Simulation summary

MnHfAs2O8 (I-4m2) | HSE06 | ε∞: 3.59 | refraction index: 1.89 | refractive index anisotropy (Δn): 0.133 | sub-bandgap reflectance: 0.095 | electronic polarizability: 15.5 Å³ per formula unit